Crystal, Space group, Case, Functional, Pairing energy for EF = Ev + Eg/2 (positive = bound) [eV], "Pairing energy for n-type limit, EF = Ec (positive = bound) [eV]", Pairing energy for neutral pair from neutral constituents (positive = bound) [eV]
ordered Hf0.5Zr0.5O2, "Pc, no. 7", "H_{i}–Y_{Hf} pair, modeled as an ordered alloy", hybrid DFT (HSE06), 0.24, 0.22, 4.89